## Mn$_{2}$ZnAu$_{3}$ (Cmmm)
DFT (PBEsol) results
cell volume V (Z = 2): 185.5 Å³
volume per atom: 15.46 Å³

## Nb$_{4}$AgPd (Cmmm)
r2SCAN+SOC results
cell volume V (Z = 2): 205.8 Å³

## Ta$_{3}$RhPt$_{2}$ (P4/mmm)
DFT (PBEsol) results
cell volume V: 94.25 Å³
number of formula units Z: 1
volume per atom: 15.71 Å³

## monoclinic CrS
revPBE results
cell volume V: 127.4 Å³
number of atoms in the cell: 8

## Tl$_{2}$Zn$_{3}$Se$_{4}$ (Amm2)
r2SCAN+rVV10 results
cell volume V: 457.6 Å³
number of atoms in the cell: 18
volume per atom: 25.42 Å³

## La2MgNi3Ga4 (P-4m2)
DFT (r2SCAN) results
cell volume V: 185.8 Å³
number of formula units Z: 1

## Rb$_{3}$NbSe$_{4}$ (I$\bar{4}$2m)
PET-OMat-S (machine-learned potential) results
cell volume V (16 atoms): 751.1 Å³

## tetragonal magnesium iron tin oxide Mg₃₀FeSnO₃₂ (P4/mmm, tetragonal)
r2SCAN+U results
cell volume V (Z = 1): 615.0 Å³

## Zr2CI2 (P3m1)
r2SCAN+D4 results
cell volume V: 115.9 Å³
number of formula units Z: 1

## Zr$_{2}$MoPd (Fm$\bar{3}$m)
OFR2 results
cell volume V: 288.2 Å³
number of atoms in the cell: 16

## Pb2ZrTiO6 (Pmm2)
MACE-MPA-0+D3(BJ) (machine-learned potential) results
cell volume V: 140.3 Å³
number of atoms in the cell: 10

## Mo$_{3}$Co$_{3}$Ge$_{2}$Si (P$\bar{6}$)
PET-OMat-S (machine-learned potential) results
cell volume V: 119.2 Å³
number of formula units Z: 1
volume per atom: 13.25 Å³

## Ba$_{2}$TiHfO$_{6}$ (Fm$\bar{3}$m)
SevenNet-l3i5 (machine-learned potential) results
cell volume V (40 atoms): 558.2 Å³

## BaAuIn$_{5}$ (P4/mmm)
WC results
cell volume V (Z = 1): 188.7 Å³

## GaIn$_{3}$N$_{4}$ (P3m1)
DFT (PBE) results
cell volume V (8 atoms): 120.2 Å³

## GdRh2 (Fd-3m)
DFT (r2SCAN) results
cell volume V: 425.8 Å³
number of formula units Z: 8

## Ba$_{2}$Hg$_{2}$O$_{3}$I$_{2}$ (P$\bar{1}$)
DFT-LDA results
cell volume V (Z = 2): 455.8 Å³

## MgCd$_{2}$HgSeTe$_{3}$ (Cm)
r2SCAN-L results
cell volume V: 536.5 Å³
number of formula units Z: 2

## Pb$_{3}$MgSe$_{2}$Te$_{2}$ (R3m)
SevenNet-0 (machine-learned potential) results
cell volume V (hexagonal axes, 24 atoms): 724.3 Å³
volume per atom: 30.18 Å³

## K$_{2}$CoO$_{3}$ (C2/m)
hybrid DFT (HSE06) results
cell volume V: 420.2 Å³
number of atoms in the cell: 24
volume per atom: 17.51 Å³

## Ge$_{2}$In$_{2}$STe$_{4}$ (P$\bar{3}$m1)
rev-vdW-DF2 results
cell volume V (Z = 1): 251.6 Å³

## MgCN$_{2}$ (R$\bar{3}$m)
DFT (PBEsol) results
cell volume V (hexagonal axes): 129.9 Å³
number of formula units Z: 3

## AuW$_{23}$N$_{48}$ (P1)
DFT (r2SCAN) results
cell volume V: 1453 Å³
number of formula units Z: 1

## PdNi$_{7}$ (R$\bar{3}$m)
MEAM (force field) results
cell volume V (hexagonal axes): 277.6 Å³
number of atoms in the cell: 24
volume per atom: 11.56 Å³

## GePb$_{2}$C$_{2}$Sn (I$\bar{4}$m2)
DFT (r2SCAN) results
cell volume V (12 atoms): 264.3 Å³

## Ca$_{3}$Ag$_{2}$Ge (P4/mmm)
AM05 results
cell volume V: 142.0 Å³
number of formula units Z: 1

## MgHgTe$_{2}$ (P$\bar{4}$m2)
SG4 results
cell volume V: 135.5 Å³
number of formula units Z: 1

## Co$_{2}$SiO$_{4}$ (Pnma)
HSEsol results
cell volume V (28 atoms): 286.4 Å³

## Nd3ReO7 (Cmcm)
DFT (r2SCAN) results
cell volume V (Z = 4): 617.8 Å³

## ZrVSi (P4/nmm)
HISS+SOC results
cell volume V: 96.18 Å³
number of atoms in the cell: 6
volume per atom: 16.03 Å³

## Ga$_{4}$PAs$_{3}$ (Pmm2)
hybrid DFT (HSE06) results
cell volume V: 177.7 Å³
number of formula units Z: 1

## SiPCl (Pnnm)
r2SCAN+D4 results
cell volume V: 276.0 Å³
number of formula units Z: 4